Computed values

| crystal | space group | method | undoped conductivity over relaxation time (600 K) [×10¹⁸ per Ω m s] | undoped conductivity over relaxation time (900 K) [×10¹⁸ per Ω m s] |
|---|---|---|---|---|
| W<sub>3</sub>Se<sub>2</sub>S<sub>4</sub> | P3m1 | HSE06+SOC | 0.00026 | 0.012 |